Calculated properties

compound; space group; method; result
Sr(OH)Cl; P63mc; r2SCAN meta-GGA; "electron Frohlich coupling 2.77; electron polaron binding 111 meV; electron polaron mass 0.74 m_e; mean longitudinal polar phonon 38 meV"
Ba2SeO5; I4mm, no. 107; r2SCAN meta-GGA; "electron Frohlich coupling 3.40; electron polaron binding 144 meV; electron polaron mass 1.4 m_e; hole Frohlich coupling 9.20; mean longitudinal polar phonon 40 meV"
Na3AgS2; Ibam, no. 72; r2SCAN meta-GGA; "electron Frohlich coupling 1.42; electron polaron binding 47 meV; electron polaron mass 0.54 m_e; mean longitudinal polar phonon 33 meV"
Cs4CaMg3F12; R-3m, no. 166; r2SCAN meta-GGA; "electron Frohlich coupling 4.00; electron polaron binding 161 meV; electron polaron mass 1.2 m_e; hole Frohlich coupling 27.7; mean longitudinal polar phonon 38 meV"
In2Zr3OF12; R-3m; r2SCAN meta-GGA; "electron Frohlich coupling 24.7; hole Frohlich coupling 13.7; mean longitudinal polar phonon 37 meV"
In2SnTeO8; Cmmm, no. 65; r2SCAN meta-GGA; "electron Frohlich coupling 1.12; electron polaron binding 72 meV; electron polaron mass 0.28 m_e; hole Frohlich coupling 3.06; hole polaron binding 200 meV; hole polaron mass 3.2 m_e"
SrAu2O4; I41/a, no. 88; r2SCAN meta-GGA; "electron Frohlich coupling 1.97; electron polaron binding 79 meV; electron polaron mass 3.2 m_e; mean longitudinal polar phonon 39 meV"
CaYCuSe3; Cmcm, no. 63; r2SCAN meta-GGA; "electron Frohlich coupling 1.72; electron polaron binding 48 meV; electron polaron mass 1.1 m_e; hole Frohlich coupling 1.66; hole polaron binding 47 meV; hole polaron mass 1.1 m_e"
AgInZrS4; Imma, no. 74; r2SCAN meta-GGA; "electron Frohlich coupling 1.17; electron polaron binding 35 meV; electron polaron mass 0.49 m_e; hole Frohlich coupling 1.50; hole polaron binding 43 meV; mean longitudinal polar phonon 29 meV"
Ba(SCN)Cl; P21/m, no. 11; r2SCAN meta-GGA; "electron Frohlich coupling 4.60; electron polaron binding 120 meV; electron polaron mass 4.0 m_e; hole Frohlich coupling 7.37; mean longitudinal polar phonon 24 meV"
Na3Y3(BO3)4; P63mc; r2SCAN meta-GGA; "electron Frohlich coupling 3.66; electron polaron binding 232 meV; electron polaron mass 1.8 m_e; hole Frohlich coupling 6.09; mean longitudinal polar phonon 60 meV"
clinocervantite (SbO2); -; r2SCAN meta-GGA; "electron Frohlich coupling 2.29; electron polaron binding 144 meV; electron polaron mass 1.4 m_e; hole Frohlich coupling 3.23; hole polaron binding 207 meV; hole polaron mass 4.1 m_e"